{"compound": "trigonal Al₂As₂GaP", "space_group": "P3m1, #156", "method": "RPBE", "cell volume V (Z = 1) [Å³]": 141.1}
{"compound": "cubic BSb (boron antimonide)", "space_group": "F-43m, #216", "method": "r2SCAN+D3(BJ)", "cell volume V (8 atoms) [Å³]": 143.4}
{"compound": "cubic CuHfInPd", "space_group": "F-43m, #216", "method": "MS1", "cell volume V (16 atoms) [Å³]": 265.6}
{"compound": "Cu2MgPtO4", "space_group": "Cmmm", "method": "r2SCAN+U", "cell volume V [Å³]": 184.6, "number of formula units Z": 2}
{"compound": "rhombohedral Cs₂F₆RbSb", "space_group": "R3, #146", "method": "PET-MAD-S 1.6 (machine-learned potential)", "cell volume V (hexagonal axes) [Å³]": 663.5, "number of atoms in the cell": 30, "volume per atom [Å³]": 22.12}
{"compound": "monoclinic Al₃InN₄", "space_group": "Pm, #6", "method": "r²SCAN", "cell volume V [Å³]": 92.69, "number of formula units Z": 1}
{"compound": "CsN3", "space_group": "P4/mmm", "method": "PET-OMAD-S (machine-learned potential)", "cell volume V [Å³]": 87.51, "number of formula units Z": 1}
{"compound": "orthorhombic BGaNSb", "space_group": "Pmn2₁, #31", "method": "MS2", "cell volume V [Å³]": 117.0, "number of formula units Z": 2}
{"compound": "W3Mo4", "space_group": "C2/m", "method": "MACE-MPA-0 (machine-learned potential)", "cell volume V (14 atoms) [Å³]": 221.6, "volume per atom [Å³]": 15.83}
{"compound": "CoCl2", "space_group": "P-3m1", "method": "r2SCAN+rVV10", "cell volume V (3 atoms) [Å³]": 61.17}
{"compound": "Mg2ZrO4", "space_group": "C2/m", "method": "GGA-PBEsol", "cell volume V [Å³]": 180.1, "number of formula units Z": 2}
{"compound": "MgFe2B2", "space_group": "I4/mmm", "method": "LDA", "remark": "not the ground state", "cell volume V [Å³]": 95.02, "number of formula units Z": 2}
{"compound": "tetragonal BCe₂Pt₂Rh₄", "space_group": "I4/mmm, #139", "method": "r²SCAN", "cell volume V (Z = 2) [Å³]": 285.1}
{"compound": "orthorhombic CrNb₃O₈", "space_group": "Immm, #71", "method": "SevenNet-l3i5 (machine-learned potential)", "cell volume V [Å³]": 292.3, "number of formula units Z": 2}
{"compound": "Sb2Te2S", "space_group": "R3m", "method": "r2SCAN+rVV10", "cell volume V (hexagonal axes, 15 atoms) [Å³]": 444.3}
{"compound": "V3Cr3Si2", "space_group": "R32", "method": "r²SCAN", "cell volume V (hexagonal axes) [Å³]": 286.3, "number of atoms in the cell": 24}
{"compound": "orthorhombic AgPdScY", "space_group": "Amm2, #38", "method": "PET-OMat-S (machine-learned potential)", "cell volume V [Å³]": 174.6, "number of formula units Z": 2, "volume per atom [Å³]": 21.82}
{"compound": "LiCd2GaSe4", "space_group": "I-4", "method": "LDA", "cell volume V (16 atoms) [Å³]": 394.8}
{"compound": "tetragonal Al₂AuZr", "space_group": "P4/mmm, #123", "method": "PET-OMAD-S (machine-learned potential)", "cell volume V [Å³]": 68.51, "number of atoms in the cell": 4, "volume per atom [Å³]": 17.13}
{"compound": "tetragonal AlGa₂Hf", "space_group": "I4/mmm, #139", "method": "LDA", "cell volume V [Å³]": 128.3, "number of atoms in the cell": 8}
{"compound": "AgCo3IrAl3", "space_group": "P4mm", "method": "SevenNet-l3i5 (machine-learned potential)", "cell volume V [Å³]": 109.9, "number of atoms in the cell": 8, "volume per atom [Å³]": 13.74}
{"compound": "lutetium cobalt oxide perovskite", "method": "GGA-PBE", "cell volume V [Å³]": 204.2, "number of formula units Z": 4, "volume per atom [Å³]": 10.21}
{"compound": "Cu2ZnBr4", "space_group": "P-42m", "method": "r²SCAN", "cell volume V [Å³]": 176.5, "number of formula units Z": 1}
{"compound": "Sr2CuCoN2", "space_group": "Pmmm", "method": "r²SCAN", "cell volume V (6 atoms) [Å³]": 102.7}